Calculations on Hf<sub>6</sub>Ga<sub>2</sub>B (P-62m, hexagonal) with r2SCAN yield an absorption of a small sphere in water (400 to 700 nm) of 16 μm²/μm³ and an absorption of a small sphere in water (700 to 1350 nm) of 5.1 μm²/μm³.

With r2SCAN, we obtain for Sr<sub>3</sub>Zn<sub>2</sub>In<sub>4</sub> (C2/m, monoclinic) an absorption of a small sphere in water (400 to 700 nm) of 19 μm²/μm³ and an absorption of a small sphere in water (700 to 1350 nm) of 5.5 μm²/μm³.

Calculations on Mg<sub>2</sub>Pt<sub>3</sub>Al (Cmmm, orthorhombic) with r2SCAN yield an absorption of a small sphere in water (400 to 700 nm) of 18 μm²/μm³ and an absorption of a small sphere in water (700 to 1350 nm) of 5.2 μm²/μm³.

Calculations on La<sub>3</sub>Zn<sub>2</sub>In (P4/mmm, tetragonal) with r2SCAN yield an absorption of a small sphere in water (400 to 700 nm) of 18 μm²/μm³ and an absorption of a small sphere in water (700 to 1350 nm) of 4.7 μm²/μm³.

With r2SCAN, we obtain for ordered MgIn<sub>0.25</sub>Ga<sub>0.75</sub> (P4/mmm, tetragonal) an absorption of a small sphere in water (400 to 700 nm) of 11 μm²/μm³ and an absorption of a small sphere in water (700 to 1350 nm) of 0.36 μm²/μm³.

Calculations on Sc2B3C2 (Cmmm) with r2SCAN yield an absorption of a small sphere in water (400 to 700 nm) of 20 μm²/μm³ and an absorption of a small sphere in water (700 to 1350 nm) of 12 μm²/μm³.

Calculations on CaAg<sub>2</sub>Sb<sub>2</sub> (Cmcm, orthorhombic) with r2SCAN yield an absorption of a small sphere in water (400 to 700 nm) of 25 μm²/μm³ and an absorption of a small sphere in water (700 to 1350 nm) of 5.5 μm²/μm³.

Calculations on NbAuIn<sub>2</sub> (P4/mmm, tetragonal) with r2SCAN yield an absorption of a small sphere in water (400 to 700 nm) of 10 μm²/μm³ and an absorption of a small sphere in water (700 to 1350 nm) of 5.9 μm²/μm³.

Calculations on BaLaMg<sub>2</sub>Sn<sub>2</sub> (P-3m1, trigonal) with r2SCAN yield an absorption of a small sphere in water (400 to 700 nm) of 15 μm²/μm³ and an absorption of a small sphere in water (700 to 1350 nm) of 5.8 μm²/μm³.

Calculations on TaNiPtCu (I-4m2, tetragonal) with r2SCAN yield an absorption of a small sphere in water (400 to 700 nm) of 9.2 μm²/μm³ and an absorption of a small sphere in water (700 to 1350 nm) of 4.0 μm²/μm³.

With r2SCAN, we obtain for Y<sub>5</sub>CoRh<sub>4</sub> (P4/mmm, tetragonal) an absorption of a small sphere in water (400 to 700 nm) of 21 μm²/μm³ and an absorption of a small sphere in water (700 to 1350 nm) of 6.4 μm²/μm³.

Calculations on Ca<sub>2</sub>Zn<sub>3</sub>Ga<sub>4</sub>Si (P-4m2, tetragonal) with r2SCAN yield an absorption of a small sphere in water (400 to 700 nm) of 10 μm²/μm³ and an absorption of a small sphere in water (700 to 1350 nm) of 5.3 μm²/μm³.

Calculations on Cu6GaGe (Pmm2) with r2SCAN yield an absorption of a small sphere in water (400 to 700 nm) of 21 μm²/μm³ and an absorption of a small sphere in water (700 to 1350 nm) of 2.2 μm²/μm³.

With r2SCAN, we obtain for La<sub>3</sub>PdAg<sub>2</sub>In<sub>3</sub> (P-62m, hexagonal) an absorption of a small sphere in water (400 to 700 nm) of 19 μm²/μm³ and an absorption of a small sphere in water (700 to 1350 nm) of 5.5 μm²/μm³.

Calculations on Y<sub>3</sub>PdPtAgIn<sub>3</sub> (P-6, hexagonal) with r2SCAN yield an absorption of a small sphere in water (400 to 700 nm) of 16 μm²/μm³ and an absorption of a small sphere in water (700 to 1350 nm) of 4.4 μm²/μm³.

With r2SCAN, we obtain for Sr<sub>3</sub>LaAl<sub>8</sub> (R3m, rhombohedral) an absorption of a small sphere in water (400 to 700 nm) of 17 μm²/μm³ and an absorption of a small sphere in water (700 to 1350 nm) of 5.0 μm²/μm³.